Ba6IrP in P-31m was studied in r²SCAN+rVV10, where its cell volume (Z = 1) equals 421.7 Å³ and its volume per atom equals 52.71 Å³.
Within DFT-LDA, hexagonal HfMoSe2Te2 in P-6m2 is found to have a cell volume of 139.9 Å³, a number of formula units Z of 1 and a volume per atom of 23.31 Å³.
trigonal ordered Mg0.25Zn0.75S in P3m1 was studied in DFT (PBEsol), where its cell volume equals 160.1 Å³ and its number of atoms in the cell equals 8.
trigonal PbBeS2 in P3m1 was studied in r²SCAN+rVV10, where its cell volume equals 89.43 Å³ and its number of atoms in the cell equals 4.
Within MEAM (force field), face-centered cubic Pd is found to have a cell volume (4 atoms) of 58.82 Å³.
tetragonal RaZn2Si2 in I4/mmm was studied in DFT (PBE), where its cell volume (Z = 2) equals 216.9 Å³ and its volume per atom equals 21.69 Å³.
Within r²SCAN+D3, hexagonal La2O2S in P-3m1 is found to have a cell volume of 98.25 Å³ and a number of formula units Z of 1.
Within PET-OMat-S (machine-learned potential), orthorhombic Mo2IrRh in Pmm2 is found to have a cell volume (Z = 1) of 59.39 Å³ and a volume per atom of 14.85 Å³.
hexagonal diamond Si in P63/mmc was studied in DFT (PBEsol), where its cell volume equals 80.22 Å³ and its number of atoms in the cell equals 4.
Within r2SCAN meta-GGA, SrCaFePbO6 in F-43m is found to have a cell volume of 515.5 Å³ and a number of formula units Z of 4.
hexagonal PrCo9P5 in P63/mmc was studied in DFT (PBE), where its cell volume (30 atoms) equals 378.0 Å³.
WMoN2 in Pmm2 was studied in SevenNet-l3i5 (machine-learned potential), where its cell volume (4 atoms) equals 41.56 Å³.
Within r2SCAN meta-GGA, monoclinic Sc4SiTe2S in P2/m is found to have a cell volume (Z = 1) of 177.7 Å³.
Within DFT (PBEsol), monoclinic InGaB3As5 in Cm is found to have a cell volume of 351.2 Å³, a number of atoms in the cell of 20 and a volume per atom of 17.56 Å³.
tetragonal La2AuCu in P4/mmm was studied in r²SCAN+SOC, where its cell volume (Z = 1) equals 102.0 Å³ and its volume per atom equals 25.50 Å³.
Na2Cu2SSe in Amm2 was studied in DFT (PBEsol), where its cell volume equals 271.3 Å³, its number of atoms in the cell equals 12 and its volume per atom equals 22.61 Å³.
KBiMgS3 in P21/m was studied in r²SCAN+rVV10, where its cell volume (Z = 2) equals 336.8 Å³.
Within r2SCAN meta-GGA, monoclinic MnTe in Cm is found to have a cell volume (Z = 6) of 338.2 Å³.
Within r²SCAN+U, tetragonal TlYCu2F8 in I422 is found to have a cell volume (24 atoms) of 344.9 Å³ and a volume per atom of 14.37 Å³.
LiGdSiO4 in P4122 was studied in r2SCAN meta-GGA, where its cell volume equals 318.1 Å³ and its number of formula units Z equals 4.
Within r²SCAN+D3(BJ), monoclinic Hg2SbPO4I2 in Pm is found to have a cell volume of 216.6 Å³ and a number of formula units Z of 1.
Within PET-MAD-S 1.6 (machine-learned potential), Pd2In in Pnma is found to have a cell volume of 198.9 Å³ and a number of formula units Z of 4.
rhombohedral Y2SiSe in R-3m was studied in r2SCAN meta-GGA, where its cell volume (hexagonal axes, Z = 3) equals 298.9 Å³ and its volume per atom equals 24.91 Å³.
Within r2SCAN meta-GGA, orthorhombic AlCrSe3 in Pnma is found to have a cell volume of 479.0 Å³ and a number of atoms in the cell of 20.